Computed values

Formula  Space group  Theory  Remark  Result
Cd6 Se5 Te1  R3  PBEsol  -  conventional cell volume (hexagonal axes) 1050 Å³; number of formula units Z 3; volume per atom 29.17 Å³
FrInSe2  R-3m  PBEsol+SOC  -  unit-cell volume (hexagonal axes, Z = 3) 365.6 Å³
Ca4Nd2Pb2CO  P4/mmm  r2SCAN  -  unit-cell volume (Z = 1) 246.5 Å³; volume per atom 24.65 Å³
K1 Mn4 O8  C2/m  r2SCAN+U  -  cell volume (Z = 2) 377.8 Å³
Ga1 Ir1 Rh1 Sc1  I-4m2  BEEF-vdW  -  unit cell volume (Z = 2) 123.1 Å³
WMo2Te6  C2/m  r2SCAN+rVV10  -  cell volume V 465.7 Å³; number of formula units Z 2
Mg2Sc2MoWO8  C2/m  PET-OMat-S (machine-learned potential)  not the ground state; doubtful: it relaxed to a cell whose proportions differ from the given one's by over 8%  unit cell volume 351.1 Å³; number of atoms in the cell 28
Hg1 S3 Se1 Zn3  R3m  PBEsol  -  unit cell volume (hexagonal axes) 513.9 Å³; number of formula units Z 3; volume per atom 21.41 Å³